cubic Rb2S by PET-OMAD-S (machine-learned potential) → volume of the conventional unit cell 451.7 Å³, number of formula units Z 4, volume per atom 37.64 Å³
MoCoNiSi6 (Imm2) by r2SCAN → volume of the conventional unit cell 246.8 Å³, number of formula units Z 2
ordered InP0.5As0.5 (Ima2) by optB88-vdW → volume of the conventional unit cell 905.9 Å³, number of atoms in the cell 32
antiperovskite SnCa3O (Pm-3m) by LDA → volume of the conventional unit cell 104.2 Å³, number of formula units Z 1, volume per atom 20.84 Å³
BaPbSn2O6 (Amm2) by rev-vdW-DF2 → volume of the conventional unit cell (Z = 2) 284.0 Å³, volume per atom 14.20 Å³
2H-InAgO2 (P63/mmc) by PET-OMAD-S (machine-learned potential) → volume of the conventional unit cell (Z = 2) 117.4 Å³
NiPd3GeSi3 (Pm) by PBEsol → volume of the conventional unit cell (Z = 1) 113.8 Å³, volume per atom 14.22 Å³
MnCoPdPt (Pmm2) by r2SCAN (remark: not the ground state) → volume of the conventional unit cell 56.35 Å³, number of atoms in the cell 4